Calculated properties

Calculations on SiGe (space group No. 186) with PBEsol yield a unit cell volume of 171.3 Å³ and a number of formula units Z of 4.
Calculations on Pb2TeBrCl (space group C2/m) with r2SCAN+rVV10 yield a unit cell volume (Z = 4) of 669.2 Å³.
Calculations on Be3ZnS2Se2 (space group No. 160) with PET-OMAD-S (machine-learned potential) yield a cell volume (hexagonal axes) of 403.5 Å³ and a number of formula units Z of 3.
Calculations on the thallium osmium oxide TlOsO3 (space group No. 163) with r²SCAN yield a volume of the unit cell (20 atoms) of 345.4 Å³.
With HSE06, we obtain for Li2ZnSiTe4 (space group No. 82) a unit cell volume (16 atoms) of 469.3 Å³.
With r²SCAN, we obtain for the zinc tantalum nitride ZnTa2N4 (space group No. 227) a volume of the conventional unit cell (Z = 8) of 664.9 Å³.
With HSE06, we obtain for CdSiCl6 (space group No. 148) a unit-cell volume (hexagonal axes) of 543.9 Å³, a number of formula units Z of 3 and a volume per atom of 22.66 Å³.
Calculations on the chromium oxide Cr6O (space group No. 162) with PBEsol yield a unit cell volume of 74.15 Å³ and a number of formula units Z of 1.
With r2SCAN+rVV10, we obtain for NbSe2Cl2 (space group No. 2) a volume of the conventional unit cell of 237.8 Å³ and a number of formula units Z of 2.
With r²SCAN, we obtain for the zinc manganese oxide Zn2Mn3O8 (space group No. 12) a unit cell volume of 264.2 Å³, a number of atoms in the cell of 26 and a volume per atom of 10.16 Å³.
Calculations on beta-quartz germanium dioxide with PET-OMAD-S+D3(BJ) (machine-learned potential) yield a volume of the unit cell of 146.2 Å³ and a number of formula units Z of 3.
With PBEsol, we obtain for InAlPSb (space group R3m) a unit cell volume (hexagonal axes) of 650.6 Å³ and a number of formula units Z of 6.
Calculations on Ba3La6CoNi2 (space group P-31m) with PBEsol yield a volume of the unit cell of 422.4 Å³ and a number of formula units Z of 1.
With r²SCAN, we obtain for KSi2 (space group P-3m1) a volume of the conventional unit cell (Z = 1) of 76.20 Å³.
With PBEsol, we obtain for cadmium oxide (space group No. 225) a conventional cell volume (8 atoms) of 104.3 Å³.
Calculations on the scandium zirconium bismuth antimonide Sc2Zr2BiSb (space group No. 107) with r²SCAN yield a cell volume V (12 atoms) of 284.0 Å³ and a volume per atom of 23.67 Å³.
With r²SCAN, we obtain for Co3TlAl2 intermetallic (space group No. 123) a unit cell volume (6 atoms) of 76.85 Å³.
Calculations on MoWS2Se2 (space group No. 156) with GFN1-xTB (tight binding) (remark: doubtful: it relaxed to a cell whose proportions differ from the given one's by over 8%) yield a cell volume V of 217.8 Å³ and a number of formula units Z of 2.
With r²SCAN, we obtain for YMgAl intermetallic (space group No. 216) a unit cell volume (Z = 4) of 324.1 Å³.
Calculations on indium monoselenide (space group No. 160) with HSE06+D3 yield a cell volume (hexagonal axes) of 337.3 Å³ and a number of atoms in the cell of 12.
With r²SCAN, we obtain for Pd4Ag3 intermetallic (space group No. 71) a cell volume (Z = 2) of 221.6 Å³.
With r²SCAN, we obtain for BaAgSeF (space group No. 129) a volume of the conventional unit cell of 179.9 Å³ and a number of atoms in the cell of 8.
Calculations on the yttrium nitride Y4N3 (space group No. 139) with PBEsol (remark: doubtful: it relaxed to a cell whose proportions differ from the given one's by over 8%) yield a cell volume V of 230.9 Å³, a number of atoms in the cell of 14 and a volume per atom of 16.49 Å³.
Calculations on HfGe2SnO8 (space group P-4m2) with PBE yield a unit cell volume (Z = 1) of 132.0 Å³.